DD-RSH-CAM predicts that substitutional P on the N site in α-Si3N4 (6c (0.0, 0.69, 0.04)) (remark: further charges may be stable) has an emission width at 300 K (electron capture at charge +1) of 0.64 eV.